Computed values

Calculations on YRh5P2 (#71) with r²SCAN yield an yttrium electric field gradient (Vzz) of 5.76 ×10²¹ V/m², a quadrupole asymmetry parameter for yttrium of 0.13, a phosphorus electric field gradient (Vzz) of 5.03 ×10²¹ V/m² and a quadrupole asymmetry parameter for phosphorus of 0.22.